DFT results

cubic manganese(II) chromite (MnCr$_2$O$_4$) (Fd-3m)
functional: r²SCAN+U
vibrational entropy (50 K): 3.5 J/(mol K)
vibrational entropy (100 K): 18.2 J/(mol K)
vibrational entropy (200 K): 63.0 J/(mol K)
vibrational entropy (298 K): 107.1 J/(mol K)
vibrational entropy (600 K): 210.0 J/(mol K)
vibrational entropy (1000 K): 294.7 J/(mol K)

glassy 24.2In$_2$O$_3$-48.4SnO$_2$-27.3GeO$_2$ (mol%)
functional: r²SCAN+rVV10
remark: a learned potential made the glass
vibrational entropy at 300 K: 2.42 k_B per atom
zero-point energy: 68.5 meV/atom

monoclinic Pd-Co-Ni compound Pd$_3$Co$_4$Ni (Pm)
functional: PBEsol+DMFT
electronic heat capacity coefficient γ: 238.56 mJ/(mol K²)

W2Mo (P-3m1)
functional: r2SCAN
energy above hull: 6 meV/atom
cohesive energy: 7.19 eV/atom
states at Fermi level: 0.44 per eV per atom
unenhanced Sommerfeld coefficient: 3.09 mJ/(mol K²)
density: 16.22 g/cm³
formation energy with spin-orbit coupling: 0.009 eV/atom

1T-silicon ditelluride (SiTe2)
functional: r²SCAN+rVV10
energy above hull: 121 meV/atom
cohesive energy: 3.24 eV/atom
states at Fermi level: 0.49 per eV per atom
unenhanced Sommerfeld coefficient: 3.45 mJ/(mol K²)
density: 5.62 g/cm³
formation energy with spin-orbit coupling: 0.038 eV/atom
observed: SiTe2 (CdI2 type, P-3m1): density = 4.39 g/cm³ (pycnometry)

Ta2Al3Ti2 (R-3m)
functional: PBEsol+DMFT
electronic heat capacity coefficient γ: 13.874 mJ/(mol K²)

Pt (I4/mmm)
functional: PBEsol
mean linear thermal expansion coefficient at 300 K: 7.569 10⁻⁶/K
thermal expansion coefficient across the c axis at 300 K: 5.417 10⁻⁶/K
thermal expansion coefficient along the c axis at 300 K: 11.87 10⁻⁶/K
mean Grüneisen parameter at 300 K: 2.330
heat capacity at constant pressure at 300 K: 25.27 J/(mol K)
entropy at 298.15 K: 40.05 J/(mol K)
observed: Pt (Fm-3m): Grüneisen parameter = 2.54 (derived from expansion, compressibility and heat capacity), heat capacity = 25.4 J/(mol K) (300 K), standard entropy = 41.63 J/(mol K) (298.15 K); Pt (face-centered cubic, Fm-3m): linear thermal expansion coefficient = 9 10⁻⁶/K; Pt (fcc, Fm-3m): linear thermal expansion coefficient = 9 10⁻⁶/K (293 K)

rhombohedral vanadium cobalt nickel silicide (V$_3$CoNi$_3$Si$_5$) (R3m)
functional: PBEsol+DMFT
electronic heat capacity coefficient γ: 23.26 mJ/(mol K²)

monoclinic V-Al compound V$_2$Al$_3$ (C2/m)
functional: PBEsol+DMFT
electronic heat capacity coefficient γ: 5.605 mJ/(mol K²)

rhombohedral Ba-Ca-Cu-Al compound BaCaCuAl (R3m)
functional: r²SCAN+rVV10
energy above hull: 96 meV/atom
cohesive energy: 3.19 eV/atom
states at Fermi level: 0.88 per eV per atom
unenhanced Sommerfeld coefficient: 8.28 mJ/(mol K²)
density: 3.40 g/cm³

tetragonal titanium aluminum telluride (Ti$_5$AlTe$_2$) (I4/mcm)
functional: r2SCAN
energy above hull: 30 meV/atom
cohesive energy: 4.50 eV/atom
states at Fermi level: 0.86 per eV per atom
unenhanced Sommerfeld coefficient: 16.24 mJ/(mol K²)
density: 6.12 g/cm³
formation energy with spin-orbit coupling: -0.546 eV/atom

half-Heusler NbIrGe (F-43m)
functional: r2SCAN
lowest optical phonon at the zone centre (negative if imaginary): 200.0 cm⁻¹
mean linear thermal expansion coefficient at 300 K: 5.501 10⁻⁶/K
mean Grüneisen parameter at 300 K: 1.586
heat capacity at constant pressure at 300 K: 70.26 J/(mol K)
entropy at 298.15 K: 90.42 J/(mol K)

cubic Cr-Co compound Cr$_3$Co (Pm-3n)
functional: PBEsol+DMFT
electronic heat capacity coefficient γ: 26.868 mJ/(mol K²)

tetragonal Nb-Pt compound NbPt (P4/mmm)
functional: PBEsol+DMFT
electronic heat capacity coefficient γ: 3.184 mJ/(mol K²)

trigonal Pd-Pt-Cu compound Pd$_7$Pt$_4$Cu (P-3m1)
functional: r2SCAN
energy above hull: 23 meV/atom
cohesive energy: 4.65 eV/atom
states at Fermi level: 1.51 per eV per atom
unenhanced Sommerfeld coefficient: 42.6 mJ/(mol K²)
density: 14.86 g/cm³
formation energy with spin-orbit coupling: -0.037 eV/atom

trigonal CoAs$_2$O$_6$ (P-31m)
functional: r²SCAN+U
vibrational entropy (50 K): 4.5 J/(mol K)
vibrational entropy (100 K): 24.3 J/(mol K)
vibrational entropy (200 K): 77.4 J/(mol K)
vibrational entropy (298 K): 129.6 J/(mol K)
vibrational entropy (600 K): 255.6 J/(mol K)
vibrational entropy (1000 K): 362.7 J/(mol K)

monoclinic rubidium chromium titanium selenide (RbCr$_4$TiSe$_8$) (C2/m)
functional: r2SCAN
energy above hull: 14 meV/atom
cohesive energy: 3.87 eV/atom
states at Fermi level: 0.15 per eV per atom
unenhanced Sommerfeld coefficient: 4.9 mJ/(mol K²)
density: 5.20 g/cm³

Lu3FeSb (P4/mmm), on the lattice of La3FeSb
functional: PBEsol+DMFT
electronic heat capacity coefficient γ: 15.155 mJ/(mol K²)

hexagonal Ti$_{10}$Si$_3$As$_3$ (P-62m)
functional: r2SCAN
energy above hull: 15 meV/atom
cohesive energy: 5.23 eV/atom
states at Fermi level: 0.67 per eV per atom
unenhanced Sommerfeld coefficient: 25.3 mJ/(mol K²)
density: 5.26 g/cm³

orthorhombic copper gold germanide (Cu$_4$AuGe) (Imma)
functional: r2SCAN
energy above hull: 72 meV/atom
cohesive energy: 3.77 eV/atom
states at Fermi level: 0.31 per eV per atom
unenhanced Sommerfeld coefficient: 4.44 mJ/(mol K²)
density: 10.83 g/cm³
formation energy with spin-orbit coupling: 0.039 eV/atom

CaCo4As2 (P42/mnm)
functional: r2SCAN
energy above hull: 99 meV/atom
cohesive energy: 4.15 eV/atom
states at Fermi level: 0.70 per eV per atom
unenhanced Sommerfeld coefficient: 11.55 mJ/(mol K²)
density: 7.05 g/cm³

cubic Nb-Co-Ga compound NbCo$_4$Ga (F-43m)
functional: r2SCAN
energy above hull: 166 meV/atom
cohesive energy: 4.76 eV/atom
states at Fermi level: 0.89 per eV per atom
unenhanced Sommerfeld coefficient: 12.54 mJ/(mol K²)
density: 8.83 g/cm³

hexagonal molybdenum nickel arsenide (MoNiAs$_2$) (P6$_3$/mmc)
functional: r2SCAN
energy above hull: 0.0 meV/atom
cohesive energy: 4.32 eV/atom
states at Fermi level: 0.32 per eV per atom
unenhanced Sommerfeld coefficient: 3.04 mJ/(mol K²)
density: 8.34 g/cm³

tetragonal copper zinc germanide (Cu$_{15}$Zn$_4$Ge) (P4/mmm)
functional: r2SCAN
energy above hull: 7 meV/atom
cohesive energy: 3.46 eV/atom
states at Fermi level: 0.29 per eV per atom
unenhanced Sommerfeld coefficient: 13.8 mJ/(mol K²)
density: 8.91 g/cm³

half-Heusler TaIrGe
functional: r2SCAN
lowest optical phonon at the zone centre (negative if imaginary): 180.9 cm⁻¹
mean linear thermal expansion coefficient at 300 K: 5.253 10⁻⁶/K
mean Grüneisen parameter at 300 K: 1.572
heat capacity at constant pressure at 300 K: 71.07 J/(mol K)
entropy at 298.15 K: 96.27 J/(mol K)

orthorhombic Ca-Y-Zn compound Ca$_5$YZn$_6$ (Cmmm)
functional: r2SCAN
energy above hull: 22 meV/atom
cohesive energy: 2.21 eV/atom
states at Fermi level: 0.61 per eV per atom
unenhanced Sommerfeld coefficient: 17.3 mJ/(mol K²)
density: 3.93 g/cm³

LaMg7Ni5 (Imm2)
functional: r2SCAN
energy above hull: 81 meV/atom
cohesive energy: 3.10 eV/atom
states at Fermi level: 0.49 per eV per atom
unenhanced Sommerfeld coefficient: 15.1 mJ/(mol K²)
density: 4.55 g/cm³

monoclinic nickel rhodium oxide (NiRhO$_4$) (P2/m)
functional: r²SCAN+U
energy above hull: 91 meV/atom
states at Fermi level: 0.45 per eV per atom
unenhanced Sommerfeld coefficient: 6.42 mJ/(mol K²)
density: 6.39 g/cm³

cubic praseodymium iridium germanide (Pr$_3$Ir$_4$Ge$_{13}$) (Pm-3n)
functional: r2SCAN
remark: 4f levels left out
energy above hull: 86 meV/atom
states at Fermi level: 0.38 per eV per atom
unenhanced Sommerfeld coefficient: 17.8 mJ/(mol K²)
density: 9.36 g/cm³
formation energy with spin-orbit coupling: -0.489 eV/atom

hexagonal yttrium rhodium aluminum germanide (Y$_3$RhAl$_3$Ge$_2$) (P-62m)
functional: r2SCAN
energy above hull: 0.0 meV/atom
cohesive energy: 4.99 eV/atom
states at Fermi level: 0.26 per eV per atom
unenhanced Sommerfeld coefficient: 5.49 mJ/(mol K²)
density: 5.60 g/cm³

tetragonal Ti-Rh-Ir compound Ti$_2$RhIr (P4/mmm)
functional: r2SCAN
energy above hull: 26 meV/atom
cohesive energy: 6.35 eV/atom
states at Fermi level: 0.97 per eV per atom
unenhanced Sommerfeld coefficient: 9.12 mJ/(mol K²)
density: 10.97 g/cm³
formation energy with spin-orbit coupling: -0.866 eV/atom

monoclinic ThB$_4$O$_8$ (C2/c)
functional: r²SCAN, quasi-harmonic to first order, at constant pressure, with the electrons' part, if any
heat capacity at constant pressure at 300 K by r2SCAN: 172 J/(mol K)